With r2SCAN, we obtain for Yb2MgReO6 (P21/c) a first-neighbor distance r(Re–O) of 1.98 Å, a first-neighbor distance r(Mg–O) of 2.06 Å and a first-neighbor distance r(Yb–O) of 2.25 Å.